{"compound": "Bi2BaKO6", "space_group": "#225", "method": "r²SCAN", "rms Fermi velocity [10⁵ m/s]": 11.46}
{"compound": "eta-carbide Mn3W3C", "method": "r²SCAN", "rms Fermi velocity [10⁵ m/s]": 2.30, "difference in squared plasma frequency (majority spin minus minority spin) [eV²]": 0.2}